First-principles data

MACE-MPA-0 (machine-learned potential) gives Sc3AlO6 (space group R-3, No. 148) a unit cell volume (hexagonal axes) of 679.9 Å³ and a number of atoms in the cell of 60.
MACE-MPA-0 (machine-learned potential) predicts that CsAsF6 (space group R-3) has a conventional cell volume (hexagonal axes) of 459.0 Å³ and a number of formula units Z of 3.
GGA-PBEsol predicts that K2CdGe (space group Cmcm, No. 63) has a unit-cell volume of 523.2 Å³, a number of atoms in the cell of 16 and a volume per atom of 32.70 Å³.
r²SCAN gives La2CuSi2 (space group Cmcm, No. 63) a unit cell volume (20 atoms) of 465.0 Å³.
GGA-PBEsol predicts that LaPdPt2 (space group R-3m, No. 166) has a unit cell volume (hexagonal axes, 36 atoms) of 675.4 Å³.
GGA-PBEsol gives FeCuTi4Si4 (space group Cm, No. 8) a unit cell volume (20 atoms) of 277.8 Å³.
r²SCAN predicts that Cs3Y2I9 (space group R-3c, No. 167) has a unit-cell volume (hexagonal axes, Z = 6) of 3990 Å³.
LDA gives Pb2CdBr6 (space group P3m1, No. 156) a cell volume of 273.8 Å³ and a number of formula units Z of 1.
r²SCAN predicts that Ta5Nb2Ge4C4 (space group P2/m, No. 10) has a unit cell volume (30 atoms) of 426.0 Å³.
PET-OMat-S (machine-learned potential) gives ScCo2Ga2 (space group I4/mmm, No. 139) a cell volume (10 atoms) of 152.6 Å³ and a volume per atom of 15.26 Å³.
vdW-DF2 gives face-centered cubic Sr a unit-cell volume of 217.8 Å³ and a number of atoms in the cell of 4.
r²SCAN gives SrRuFeGe2 (space group I-4m2, No. 119) a volume of the unit cell (Z = 2) of 187.5 Å³ and a volume per atom of 18.75 Å³.
HSE06+D3(BJ) gives Bi3SbSe4Cl4 (space group Cm, No. 8) a unit-cell volume (24 atoms) of 679.8 Å³.
r²SCAN predicts that Ba6RhAgAu2 (space group R3, No. 146) has a unit cell volume (hexagonal axes) of 1279 Å³ and a number of formula units Z of 3.
r2SCAN+rVV10 gives Zn(OH)F (space group Pnma) a unit cell volume (Z = 4) of 146.7 Å³.
PET-MAD-S 1.6 (machine-learned potential) predicts that BaHgAsH (space group P4/nmm, No. 129) has a unit-cell volume of 185.4 Å³ and a number of atoms in the cell of 8.